Simulation summary

| compound | symmetry | method | result |
|---|---|---|---|
| As2 Pd8 Pt1 | C2/m | r²SCAN | CIELAB lightness L* 81; color coordinate a* 1; CIELAB b* 3; chroma (C*$_{ab}$) 3 |
| Mn3 Te4 | C2/m | r²SCAN | elastic tensor component C$_{44}$ 16.4 GPa; elastic tensor component C$_{55}$ 17.4 GPa; elastic tensor component C$_{66}$ 12.7 GPa; elastic tensor component C$_{15}$ -4.9 GPa; elastic tensor component C$_{25}$ 1.2 GPa; elastic tensor component C$_{35}$ -1.4 GPa |